## Ru$_{2}$LaGeP [I4mm], +2% biaxial strain in the (001) plane
hybrid DFT (HSE06) results
calculated E$_{gap}$: 0.00 eV

## K$_{2}$Te (111) (Fm$\bar{3}$m) with a RbH (100) (Fm$\bar{3}$m) overlayer
r²SCAN+rVV10 results
W$_{sep}$: 0.21 J/m²
shortest nearest-neighbor distance across the interface: 2.81 Å
potential step due to the interface dipole: -0.37 eV